Simulation summary

SbO(AsO₄) (P2₁2₁2₁), O self-interstitial (Oᵢ) by r²SCAN with HSE06 band edges (remark: further charges may be stable) => charge-state transition level (+2/0) referenced to the VBM 1.88 eV, charge-state transition level (+2/0) under the CBM 2.09 eV, charge-state transition level (0/-2) referenced to the VBM 3.34 eV, charge-state transition level (0/-2) under the CBM 0.63 eV
Ba₂ZnO₂F₂(110) surface (I4/mmm), outermost layer half a plane of O, subsurface Ba₂ZnF₂, from the bulk band edges by HSE06 hybrid DFT => CBM depth below vacuum 1.63 eV
HfTi₂AuN (P4/mmm) by r2SCAN meta-GGA => volume dependence of the magnetic moment, ∂ln m/∂ln V 1.38, K 189 GPa
In₂NbSbO₈ (P2) by CHGNet 0.3.0 (machine-learned potential) => GH 43.87 GPa, polycrystalline Young's modulus (Hill) 118.2 GPa, isotropic Poisson ratio (VRH) 0.347, longitudinal sound speed in the polycrystalline material 5.457 km/s, polycrystalline transverse sound velocity 2.644 km/s, Debye temperature from elastic constants 380.0 K
Ba₃SrMg₄ (P4/mmm), neutral H interstitial (Hᵢ), 32-atom supercell by r2SCAN meta-GGA => density of states N(E) averaged over approximately EF ± 0.4 eV 0.890 states/eV per atom
Ac2CoPuO8 (P-1) by r²SCAN+U => magnitude of ms(Co) with SOC 1.73 μB, magnitude of ms(Pu) with SOC 0.93 μB, total spin mag. moment incl. SO coupling 2.94 μB per formula unit
GaAl₃AsSb₃ (P3m1), +1.2% strain applied along the [0001] axis by HSE06 hybrid DFT => calculated band-gap energy 0.27 eV
MgZrN₂ (R-3m) by HSE06 hybrid DFT => calculated lowest direct bandgap 3.18 eV, calculated electronic band gap Eg with SOC included 2.03 eV
Ca₂Ga₀.₇₁₄Al₁.₂₈₆O₅ (Ima2), random solid solution by r2SCAN meta-GGA => volume 11.6 Å^3/atom
LiEu2IrO6 (P21/c) by r2SCAN meta-GGA => volume dependence of the magnetic moment, ∂ln m/∂ln V 0.15, K 112 GPa
HfWN2 (P-6), +0.8% biaxial strain in the (10-10) plane by MACE-MPA-0 (machine-learned potential) => E(ε) − E(0) 0.587 meV atom⁻¹, mean in-plane stress (negative in compression) 1.210 GPa
CsCuPo (C2/m) by r²SCAN shifted to the HSE06 gap+SOC => static refractive index n(0) 2.66, ion-clamped dielectric constant 7.05, n at 589 nm 2.81, long-wavelength birefringence 0.686, refractive-index anisotropy at 589 nm 0.651, threshold energy for direct absorption of 1 per micrometer 0.73 eV